Calculations on ordered LaZr0.5Ti0.5Si (P-4m2) with rSCAN (remark: doubtful: it includes the strain energy of another functional's geometry) yield a ΔEf of -0.6 eV atom⁻¹.

Calculations on CaNiCu2 (R-3m) with DFT-r2SCAN yield a dNN(Ni–Cu) of 2.38 angstrom and a dNN(Ca–Cu) of 2.81 angstrom.

With r2SCAN-L, we obtain for PbPdI6 (R-3m) (biaxial ε∥ = +1.5%, (0001) plane) a volume of 44 Å3/atom.

Calculations on GaAgSr (Imm2) with DFT-r2SCAN yield an e-ph coupling constant of 0.341 and an electron mean free path λ (300 K) of 7.173 nm.